First-principles data

[r²SCAN] Ba2PtAu [P21/m]: modulus of elasticity in shear = 16.1 GPa, tensile modulus = 42.7 GPa, Poisson's coefficient ν = 0.32, D_calc = 8.78 g/cc, bulk modulus (K) = 40.3 GPa, A^U = 0.36
[r²SCAN+rVV10] C15H12Br2O [Cc]: modulus of elasticity in shear = 4.0 GPa, tensile modulus = 10.7 GPa, Poisson's coefficient ν = 0.34, D_calc = 1.83 g/cc, bulk modulus (K) = 11.2 GPa, A^U = 1.9
[r²SCAN+rVV10] Sr6Ge2ON [Fm-3m]: modulus of elasticity in shear = 35.1 GPa, tensile modulus = 85.7 GPa, Poisson's coefficient ν = 0.22, D_calc = 4.47 g/cc, bulk modulus (K) = 51.3 GPa, A^U = 0.02
[r²SCAN+U] BaTi8O16 [P-1]: modulus of elasticity in shear = 48.8 GPa, tensile modulus = 130 GPa, Poisson's coefficient ν = 0.33, D_calc = 4.19 g/cc, bulk modulus (K) = 121 GPa, A^U = 4.0
[r²SCAN] ScW2B6 [R-3m]: modulus of elasticity in shear = 194 GPa, tensile modulus = 474 GPa
[r²SCAN] Y2NiPt4Al3 [P-4m2]: modulus of elasticity in shear = 40.2 GPa, tensile modulus = 110 GPa, Poisson's coefficient ν = 0.37, D_calc = 10.3 g/cc, bulk modulus (K) = 145 GPa, A^U = 0.65
[r²SCAN+rVV10] RbK2BiBr6 [R3]: modulus of elasticity in shear = 3.6 GPa, tensile modulus = 10.0 GPa, Poisson's coefficient ν = 0.38, D_calc = 3.61 g/cc, bulk modulus (K) = 13.3 GPa, A^U = 1.2
[r²SCAN] Sr2Cu4Ge3Sb [P-4m2]: modulus of elasticity in shear = 36.0 GPa, tensile modulus = 93.4 GPa, Poisson's coefficient ν = 0.30, D_calc = 6.58 g/cc, bulk modulus (K) = 76.4 GPa, A^U = 0.04
[r²SCAN] CaZnSnAs2 [Cmc21]: modulus of elasticity in shear = 26.7 GPa, tensile modulus = 67.1 GPa, Poisson's coefficient ν = 0.26, D_calc = 5.03 g/cc, bulk modulus (K) = 46.1 GPa, A^U = 0.47
[r²SCAN] Sc3Cu2Zn3 [P-62m]: modulus of elasticity in shear = 38.3 GPa, tensile modulus = 100 GPa, Poisson's coefficient ν = 0.31, D_calc = 5.54 g/cc, bulk modulus (K) = 87.7 GPa, A^U = 0.33
[r²SCAN] ScAuSi [P-6m2]: modulus of elasticity in shear = 74.0 GPa, tensile modulus = 185 GPa, Poisson's coefficient ν = 0.25, D_calc = 8.46 g/cc, bulk modulus (K) = 121 GPa, A^U = 0.15
[r²SCAN+rVV10] MgIn4SnSe8 [R3m]: modulus of elasticity in shear = 13.0 GPa, tensile modulus = 36.1 GPa, Poisson's coefficient ν = 0.39, D_calc = 5.44 g/cc, bulk modulus (K) = 55.4 GPa, A^U = 2.8
[r²SCAN] Ca3ZnAl3Ge2 [P-62m]: modulus of elasticity in shear = 45.3 GPa, tensile modulus = 109 GPa, Poisson's coefficient ν = 0.20, D_calc = 3.65 g/cc, bulk modulus (K) = 61.5 GPa, A^U = 0.24
[r²SCAN] Ag7MgF12 [R-3]: modulus of elasticity in shear = 8.0 GPa, tensile modulus = 21.4 GPa, Poisson's coefficient ν = 0.34, D_calc = 4.11 g/cc, bulk modulus (K) = 22.2 GPa, A^U = 0.75
[r²SCAN+U] titanite-type MnSi2O5: modulus of elasticity in shear = 71.8 GPa, tensile modulus = 187 GPa, Poisson's coefficient ν = 0.30, D_calc = 4.08 g/cc, bulk modulus (K) = 137 GPa, A^U = 4.2
[r²SCAN+U] KLi6UO6 [R-3m]: modulus of elasticity in shear = 43.7 GPa, tensile modulus = 113 GPa, Poisson's coefficient ν = 0.29, D_calc = 4.49 g/cc, bulk modulus (K) = 90.9 GPa, A^U = 1.3